Computed values

crystal	space group	theory	result
NaO	#131	SevenNet-l3i5 (machine-learned potential)	unit cell volume (4 atoms) 71.44 Å³
Nb₄CP₂N	#164	vdW-DF3-opt2	unit-cell volume 107.6 Å³; number of formula units Z 1
Pb₂In₂KCs	#99	HSE06	volume of the conventional unit cell 233.7 Å³; number of formula units Z 1
TaNbCu3In3	P4mm	LDA	volume of the conventional unit cell 131.1 Å³; number of formula units Z 1; volume per atom 16.39 Å³